Simulation summary

Ga$_4$Pd$_4$Ba [I4/m]
functional: r2SCAN meta-GGA
energy above hull: 38 meV/atom
cohesive energy: 3.98 eV/atom
states at Fermi level: 0.30 per eV per atom
unenhanced Sommerfeld coefficient: 6.30 mJ/(mol K²)
density: 7.94 g/cm³

Bi$_2$In$_2$Cs [I4/mmm]
functional: r2SCAN+rVV10
energy above hull: 0.0 meV/atom
cohesive energy: 2.57 eV/atom
states at Fermi level: 0.17 per eV per atom
unenhanced Sommerfeld coefficient: 2.00 mJ/(mol K²)
density: 6.82 g/cm³
formation energy with spin-orbit coupling: -0.327 eV/atom

Sn$_2$Ru$_2$CeLa [Cm]
functional: r2SCAN meta-GGA
energy above hull: 0.0 meV/atom
cohesive energy: 5.17 eV/atom
states at Fermi level: 0.47 per eV per atom
unenhanced Sommerfeld coefficient: 6.66 mJ/(mol K²)
density: 8.43 g/cm³
formation energy with spin-orbit coupling: -0.669 eV/atom

rock-salt YSe [Fm-3m]
functional: r2SCAN meta-GGA
energy above hull: 0.0 meV/atom
cohesive energy: 5.33 eV/atom
states at Fermi level: 0.50 per eV per atom
unenhanced Sommerfeld coefficient: 2.34 mJ/(mol K²)
density: 5.84 g/cm³

InAu$_2$Cu$_2$ [C2/m]
functional: r2SCAN meta-GGA
energy above hull: 65 meV/atom
cohesive energy: 3.48 eV/atom
states at Fermi level: 0.29 per eV per atom
unenhanced Sommerfeld coefficient: 3.40 mJ/(mol K²)
density: 13.28 g/cm³
formation energy with spin-orbit coupling: -0.083 eV/atom

Pd$_9$SrGe$_2$ [I4$_1$/amd]
functional: r2SCAN meta-GGA
energy above hull: 4 meV/atom
cohesive energy: 4.34 eV/atom
states at Fermi level: 0.38 per eV per atom
unenhanced Sommerfeld coefficient: 10.8 mJ/(mol K²)
density: 9.85 g/cm³

InCo$_4$La$_8$ [C2/m]
functional: r2SCAN meta-GGA
energy above hull: 110 meV/atom
cohesive energy: 4.12 eV/atom
states at Fermi level: 0.64 per eV per atom
unenhanced Sommerfeld coefficient: 19.6 mJ/(mol K²)
density: 6.72 g/cm³

Au3GeSb2 [I4/mmm]
functional: r2SCAN meta-GGA
energy above hull: 92 meV/atom
cohesive energy: 3.15 eV/atom
states at Fermi level: 0.44 per eV per atom
unenhanced Sommerfeld coefficient: 6.24 mJ/(mol K²)
density: 11.31 g/cm³
formation energy with spin-orbit coupling: 0.053 eV/atom

Ca2Ni2Ge [C2/c]
functional: r2SCAN meta-GGA
energy above hull: 40 meV/atom
cohesive energy: 3.88 eV/atom
states at Fermi level: 0.57 per eV per atom
unenhanced Sommerfeld coefficient: 6.70 mJ/(mol K²)
density: 4.76 g/cm³

RhMn$_4$V$_5$ [P4/mmm]
functional: r2SCAN meta-GGA
energy above hull: 35 meV/atom
cohesive energy: 4.41 eV/atom
states at Fermi level: 0.59 per eV per atom
unenhanced Sommerfeld coefficient: 14.0 mJ/(mol K²)
density: 7.15 g/cm³

CoNi [Pmmn]
functional: r2SCAN meta-GGA
energy above hull: 13 meV/atom
cohesive energy: 4.70 eV/atom
states at Fermi level: 0.63 per eV per atom
unenhanced Sommerfeld coefficient: 2.96 mJ/(mol K²)
density: 9.22 g/cm³

Cs$_2$KC$_2$O$_6$ [C2/m]
functional: r2SCAN meta-GGA
energy above hull: 17 meV/atom
cohesive energy: 4.87 eV/atom
states at Fermi level: 0.80 per eV per atom
unenhanced Sommerfeld coefficient: 20.8 mJ/(mol K²)
density: 3.53 g/cm³

Mg$_3$Ag$_5$F$_{12}$ [P$\bar{6}$2m]
functional: r2SCAN meta-GGA
energy above hull: 33 meV/atom
cohesive energy: 3.87 eV/atom
states at Fermi level: 0.42 per eV per atom
unenhanced Sommerfeld coefficient: 19.8 mJ/(mol K²)
density: 5.46 g/cm³

Ga$_4$Mo [Im$\bar{3}$m]
functional: r2SCAN meta-GGA
energy above hull: 0.0 meV/atom
cohesive energy: 3.57 eV/atom
states at Fermi level: 0.04 per eV per atom
unenhanced Sommerfeld coefficient: 0.50 mJ/(mol K²)
density: 6.27 g/cm³

AgK$_3$Se$_4$ [Immm]
functional: r2SCAN+rVV10
energy above hull: 84 meV/atom
cohesive energy: 2.91 eV/atom
states at Fermi level: 0.47 per eV per atom
unenhanced Sommerfeld coefficient: 8.80 mJ/(mol K²)
density: 3.64 g/cm³

MnLaSb$_3$ [Pbcm]
functional: r2SCAN+rVV10
energy above hull: 11 meV/atom
cohesive energy: 3.93 eV/atom
states at Fermi level: 0.33 per eV per atom
unenhanced Sommerfeld coefficient: 3.95 mJ/(mol K²)
density: 7.14 g/cm³
formation energy with spin-orbit coupling: -0.713 eV/atom

BaCuSb [P63/mmc]
functional: r2SCAN+rVV10
energy above hull: 0.0 meV/atom
cohesive energy: 3.89 eV/atom
states at Fermi level: 0.06 per eV per atom
unenhanced Sommerfeld coefficient: 0.42 mJ/(mol K²)
density: 6.22 g/cm³
formation energy with spin-orbit coupling: -0.838 eV/atom

ZnY$_4$N$_2$S [P$\bar{6}$m2]
functional: r2SCAN meta-GGA
energy above hull: 113 meV/atom
cohesive energy: 5.35 eV/atom
states at Fermi level: 0.28 per eV per atom
unenhanced Sommerfeld coefficient: 5.28 mJ/(mol K²)
density: 5.31 g/cm³

GaAu$_4$Cu$_3$ [Cmmm]
functional: r2SCAN meta-GGA
energy above hull: 70 meV/atom
cohesive energy: 3.55 eV/atom
states at Fermi level: 0.29 per eV per atom
unenhanced Sommerfeld coefficient: 5.52 mJ/(mol K²)
density: 13.71 g/cm³
formation energy with spin-orbit coupling: -0.030 eV/atom

In$_3$CoBa [Pm$\bar{3}$m]
functional: r2SCAN meta-GGA
energy above hull: 176 meV/atom
cohesive energy: 3.07 eV/atom
states at Fermi level: 0.28 per eV per atom
unenhanced Sommerfeld coefficient: 3.25 mJ/(mol K²)
density: 6.95 g/cm³

BaRhNp2S4 [Cmcm]
functional: r2SCAN meta-GGA
energy above hull: 64 meV/atom
cohesive energy: 5.41 eV/atom
states at Fermi level: 0.32 per eV per atom
unenhanced Sommerfeld coefficient: 6.08 mJ/(mol K²)
density: 7.37 g/cm³
formation energy with spin-orbit coupling: -1.861 eV/atom

Sr2Pt3InSi4 [P-4m2]
functional: r2SCAN meta-GGA
energy above hull: 36 meV/atom
cohesive energy: 4.99 eV/atom
states at Fermi level: 0.35 per eV per atom
unenhanced Sommerfeld coefficient: 8.3 mJ/(mol K²)
density: 8.55 g/cm³
formation energy with spin-orbit coupling: -0.805 eV/atom

CoP [Cmc21]
functional: r2SCAN meta-GGA
energy above hull: 42 meV/atom
cohesive energy: 4.52 eV/atom
states at Fermi level: 0.41 per eV per atom
unenhanced Sommerfeld coefficient: 1.96 mJ/(mol K²)
density: 6.41 g/cm³
measured: CoP (MnP type, Pnma): density = 6.24 g/cm³

GdI [R-3m]
functional: r2SCAN+rVV10
energy above hull: 29 meV/atom
cohesive energy: 3.99 eV/atom
states at Fermi level: 0.20 per eV per atom
unenhanced Sommerfeld coefficient: 0.92 mJ/(mol K²)
density: 6.56 g/cm³
formation energy with spin-orbit coupling: -1.110 eV/atom

NbCrNi [Amm2]
functional: r2SCAN meta-GGA
energy above hull: 120 meV/atom
cohesive energy: 4.88 eV/atom
states at Fermi level: 0.96 per eV per atom
unenhanced Sommerfeld coefficient: 6.75 mJ/(mol K²)
density: 8.28 g/cm³

Cr$_4$Nb$_2$Ge$_3$C$_3$ [C2/c]
functional: r2SCAN meta-GGA
energy above hull: 26 meV/atom
cohesive energy: 5.32 eV/atom
states at Fermi level: 0.51 per eV per atom
unenhanced Sommerfeld coefficient: 14.4 mJ/(mol K²)
density: 7.23 g/cm³

Ga$_3$PdSr$_2$ [Pmm2]
functional: r2SCAN meta-GGA
energy above hull: 41 meV/atom
cohesive energy: 3.32 eV/atom
states at Fermi level: 0.57 per eV per atom
unenhanced Sommerfeld coefficient: 7.98 mJ/(mol K²)
density: 5.40 g/cm³

Y$_6$P$_3$Se$_2$S [C2/m]
functional: r2SCAN meta-GGA
energy above hull: 4 meV/atom
cohesive energy: 5.65 eV/atom
states at Fermi level: 0.33 per eV per atom
unenhanced Sommerfeld coefficient: 9.2 mJ/(mol K²)
density: 4.91 g/cm³

Sn$_3$Ga$_2$La$_3$ [Cmcm]
functional: r2SCAN meta-GGA
energy above hull: 14 meV/atom
cohesive energy: 4.23 eV/atom
states at Fermi level: 0.32 per eV per atom
unenhanced Sommerfeld coefficient: 6.08 mJ/(mol K²)
density: 6.89 g/cm³
formation energy with spin-orbit coupling: -0.827 eV/atom

Cr$_5$V$_4$ [I4/mmm]
functional: r2SCAN meta-GGA
energy above hull: 55 meV/atom
cohesive energy: 3.96 eV/atom
states at Fermi level: 0.94 per eV per atom
unenhanced Sommerfeld coefficient: 19.89 mJ/(mol K²)
density: 6.73 g/cm³

GaIrNiNb [I$\bar{4}$m2]
functional: r2SCAN meta-GGA
energy above hull: 40 meV/atom
cohesive energy: 5.75 eV/atom
states at Fermi level: 0.13 per eV per atom
unenhanced Sommerfeld coefficient: 1.16 mJ/(mol K²)
density: 12.05 g/cm³
formation energy with spin-orbit coupling: -0.487 eV/atom

Cu [R-3m]
functional: r2SCAN meta-GGA
energy above hull: 6 meV/atom
cohesive energy: 3.89 eV/atom
states at Fermi level: 0.29 per eV per atom
unenhanced Sommerfeld coefficient: 0.68 mJ/(mol K²)
density: 9.22 g/cm³
measured: Cu (Fm-3m): Sommerfeld coefficient = 0.69 mJ/(mol K²) (low temperature, low-temperature heat capacity), density = 8933 kg/m³; Cu (fcc, Fm-3m): cohesive energy = 337.6 kJ/mol (heat of sublimation at 298 K)